We ran N12 on LaIr2Zn2 (I4/mmm) and found that its volume of the unit cell is 185.9 Å³, its number of atoms in the cell is 10 and its volume per atom is 18.59 Å³.
We ran DFT-r2SCAN on CsCd(SCN)3 (P21/c) and found that its unit cell volume (44 atoms) is 990.0 Å³.